First-principles data

crystal, space group, system, theory, remark, result
hexagonal La(0001) on NiSi₂(111), -, -, r²SCAN+rVV10, -, work of separation per unit area 3.40 J m⁻²; shortest film–substrate distance 2.98 angstrom; ΔΦ (La relative to NiSi₂) -1.28 eV
Rh2S3, Pbcn, at 300 K, r2SCAN meta-GGA, -, cutoff frequency for 50% of the phonon heat transport in 100 nm grains 104 cm⁻¹; cutoff frequency for 90% of the phonon heat transport in 100 nm grains 170 cm⁻¹
CuO₄Sr₂Zn, P4/mmm, +2% biaxial strain in the (001) plane, CHGNet 0.3.0 (machine-learned potential), without LO-TO splitting, highest Γ-point phonon frequency 634 cm⁻¹
Mg₂O₇Ta₂, P1̄, -, GW (G0W0@r²SCAN), -, calculated minimum direct band gap 6.57 eV; quasiparticle renormalization factor Z at the VBM 0.77; QP renormalization factor Z_CBM 0.81; calculated Eg (with SOC) 6.39 eV; calculated Eg^dir (with SOC) 6.55 eV
Al₄InP₅, I4̄, "(100) slab, 8.8 Å film", HISS, -, calculated minimum direct energy gap 1.317 eV
O₄RbRe, I4₁/a, -, HSE06 hybrid DFT, -, electronic part of the relative permittivity (εel) 2.52; refractive index 1.59; n_max − n_min 0.023; R (below Eg) 0.052; electronic polarizability 9.06 Å³ per formula unit
AsPSeTe₂, C2/m, -, r²SCAN+rVV10, doubtful: it includes the strain energy of another functional's geometry, E_f 0.1 eV per atom
C₈H₁₅NO₂, P1̄, -, r²SCAN+rVV10, -, 44 component of the elastic stiffness tensor in Voigt notation 10.1 GPa; 55 component of the elastic stiffness tensor in Voigt notation 6.3 GPa; 66 component of the elastic stiffness tensor in Voigt notation 7.2 GPa; 14 component of the elastic stiffness tensor in Voigt notation 4.0 GPa; 15 component of the elastic stiffness tensor in Voigt notation 1.4 GPa; 16 component of the elastic stiffness tensor in Voigt notation -1.7 GPa